First-principles data

formula & symmetry & theory & vibrational frequency with the highest IR intensity [cm-1] & integrated intensity of the strongest infrared absorption band [km/mol] & ΣI_IR [km/mol] & largest ω$_{LO}$ among the polar modes [cm-1] \\
\hline
Mg(NH3)2Br2 & Pnma & r²SCAN+rVV10 and r²SCAN & 1283 & 361 & 3053 & 3521 \\